Computed values

Compound & Space group & Case & Theory & Remark & Result \\
\hline
LiO2RbZn & No. 156 & with the lattice vectors of KLiZnO2 & DFT (PBEsol) & - & calculated energy band gap 2.11 eV \\
O5Ti2V & No. 15 & - & PBEsol+U, on the structure from r²SCAN+U & - & ε_∞ 11.86 \\
Mg4Ag3In & P4/mmm & - & DFT (r2SCAN) & - & Ag 4d orbital occupancy per atom 9.9; DOS-weighted average of E − E_F over occupied Ag 4d states -5.44 eV; In 5s orbital occupancy per atom 1.7; DOS-weighted average of E − E_F over occupied In 5s states -5.89 eV; In 5p orbital occupancy per atom 3.6; DOS-weighted average of E − E_F over occupied In 5p states -2.76 eV \\
Zn2As2O7 & C2/c & - & r²SCAN + SOC & - & r2SCAN band gap with spin-orbit coupling 2.81 eV \\
Au3Ho & No. 59 & - & DFT (r2SCAN) & - & average Bader volume of Ho 14.3 Å^3; average Bader volume of Au 21.2 Å^3 \\
Ru3Zn & No. 187 & - & r²SCAN+rVV10 & doubtful: it includes the strain energy of another functional's geometry & ΔH_f -0.02 eV per atom \\
ZnIn2GeN4 & I-42m & - & DFT (r2SCAN) & without LO-TO splitting & highest phonon wavenumber at q = 0 (without LO–TO splitting) 698 cm^-1 \\
Ga3Pd2RuSc3 & No. 189 & - & DFT (r2SCAN) & - & magnitude of e²qQ/h at the Ru site 111 MHz; highest-frequency Ru NQR line 33.2 MHz; electric field gradient (EFG) V_zz at palladium nuclei 14.6 ×10²¹ V/m²; asymmetry parameter of the electric field gradient at Pd 0.00; magnitude of e²qQ/h at the Pd site 233 MHz; highest-frequency Pd NQR line 69.8 MHz \\
ordered Ti5Ta0.5Nb0.5 & No. 12 & - & vdW-DF-C09 & - & density of states within about 0.4 eV of the Fermi energy 1.587 states/eV per atom \\
Co6P4Zr & No. 187 & (10-10)-plane biaxial strain: +2.4%, cell clamped out of plane & DFT (r2SCAN) & - & density of states within about 0.4 eV of the Fermi energy 0.693 states/eV per atom; strain-induced change in total energy 20.67 meV atom⁻¹; average in-plane normal stress (+ tensile, − compressive) 11.69 GPa \\
CdCu2Se4Si & No. 40 & with the lattice vectors of Cu2CdSiS4 & DFT (r2SCAN) & - & density of states within about 0.4 eV of the Fermi energy 0.203 states/eV per atom \\
Pd6TiY2 & No. 191 & - & DFT (r2SCAN) & doubtful & magnetic moment 0.13 μB/atom \\
BaPd2Sr2 & No. 127 & - & DFT (r2SCAN) & - & magnitude of e²qQ/h at the Sr site 48.3 MHz; highest-frequency Sr NQR line 8.06 MHz; electric field gradient (EFG) V_zz at palladium nuclei -7.55 ×10²¹ V/m²; asymmetry parameter of the electric field gradient at Pd 0.90; magnitude of e²qQ/h at the Pd site 120 MHz; highest-frequency Pd NQR line 32.4 MHz \\
As2O2Sr2Zn3 & No. 139 & - & DFT (r2SCAN) & - & mean longitudinal optical phonon energy 31 meV \\
Pd6SrTi & No. 123 & - & DFT (r2SCAN) & - & Fermi-level DOS projected onto Sr 4d orbitals (per eV per Sr atom) 0.33; Fermi-level DOS projected onto Ti 3d orbitals (per eV per Ti atom) 0.70; Fermi-level DOS projected onto Pd 4d orbitals (per eV per Pd atom) 0.27 \\
Ni5Ag3 & Fmmm & -3.6% uniaxial strain along [100] & DFT (r2SCAN) & - & longest Ni bond length in the first coordination shell 2.878 angstrom; average transverse strain 1.309 % \\
TeZr2 & No. 63 & -3% (010) biaxial strain & HSEsol+SOC & - & calculated energy band gap 0.00 eV \\
Ba3Pt2Sb4 & No. 12 & - & r²SCAN+rVV10 & - & volume-normalised absorption cross-section of a small spherical particle in water over 400–700 nm 14 μm²/μm³; volume-normalised absorption cross-section of a small spherical particle in water over 700–1350 nm 4.3 μm²/μm³ \\
AlAsSZn & No. 160 & - & DFT (r2SCAN) & - & cell volume per atom 21.3 Å^3/atom \\
Co2CuPd2 & No. 107 & - & DFT (PBEsol) & - & density of states within about 0.2 eV of the Fermi energy 0.854 states/eV per atom; spin polarization around the Fermi energy -53.91 %; maximum site-projected spin moment 1.790 Bohr magnetons; orbital contribution to the magnetic moment of the most magnetic element 0.071 Bohr magnetons; isotropic shear modulus μ (Hill approximation) 78.55 GPa; Young's modulus (Voigt–Reuss–Hill average) 208.9 GPa \\
As2BaNiRh & No. 119 & - & DFT (r2SCAN) & metallic, and in good metals electrons carry most of the heat & Pugh's ratio B/G 3.10; longitudinal sound velocity v_L 3.76 km s⁻¹; transverse elastic wave velocity v_t 1.79 km s⁻¹; Debye-averaged speed of sound 2.01 km s⁻¹; T_Debye 217 K; glass limit of κ_lat 0.54 W/mK \\
Au2PtSr6 & No. 58 & - & DFT (r2SCAN) & - & Pt 5d orbital occupancy per atom 9.6; DOS-weighted average of E − E_F over occupied Pt 5d states -2.93 eV; Au 5d orbital occupancy per atom 9.9; DOS-weighted average of E − E_F over occupied Au 5d states -4.82 eV \\
Na2SrMg(PO4)2 & C2/c & (110) surface, ending in O (out of NaPO2) over O, NaPO, NaPO (out of NaPO2) and O, from the bulk band edges & hybrid DFT (HSE06) & - & E_vac − E_CBM 0.92 eV \\
Ga6HfNb & No. 123 & - & DFT (r2SCAN) & - & average Bader volume of Hf 14.6 Å^3; average Bader volume of Nb 16.0 Å^3; average Bader volume of Ga 16.5 Å^3 \\
C5H4ClNO & Fdd2 & - & r²SCAN+rVV10 & - & electron effective mass along the c axis 1.9 m_e; effective electron mass in the a direction 1.9 m_e \\
double perovskite Ca2InO6Ta & - & - & DFT (r2SCAN) & - & electric field gradient (EFG) V_zz at calcium nuclei -2.51 ×10²¹ V/m²; asymmetry parameter of the electric field gradient at Ca 0.38; magnitude of e²qQ/h at the Ca site 2.48 MHz; highest-frequency Ca NQR line 0.523 MHz; electric field gradient (EFG) V_zz at indium nuclei -2.04 ×10²¹ V/m²; asymmetry parameter of the electric field gradient at In 0.97 \\
B2NiRu5Sc2 & No. 127 & - & DFT (r2SCAN) & - & B 2p orbital occupancy per atom 2.4; DOS-weighted average of E − E_F over occupied B 2p states -4.03 eV \\
Ba3In4Sr2 & No. 164 & - & DFT (r2SCAN) & - & shear modulus 13.5 GPa; tensile modulus 33.3 GPa; Poisson coefficient 0.23; volumetric mass density 5.06 g/cc; B 20.6 GPa; elastic anisotropy (universal index) 0.63 \\
Al6AsP4Sb & No. 156 & - & DFT (r2SCAN) & - & ΔH_f -0.60 eV per atom \\
silver titanyl phosphate (AgTiO(PO4)) & No. 15 & - & DFT (r2SCAN) & - & energy offset between the first and second valence bands 0.09 eV \\
ScPSe4 & C2/m & - & r²SCAN+rVV10 & - & high-frequency edge of the phonon DOS 467 cm^-1; highest zone-centre LO frequency 467 cm^-1; average phonon wavenumber 188 cm^-1; Debye temp. (from avg. phonon frequency) 360 K; maximum phonon gap 81 cm^-1; zero-point vibrational energy (ZPVE) 34.9 meV atom⁻¹ \\
Ca2Mg3Pd4 & No. 64 & - & DFT (r2SCAN) & - & shortest Mg–Pd bond length 2.61 angstrom; shortest Ca–Pd bond length 2.93 angstrom \\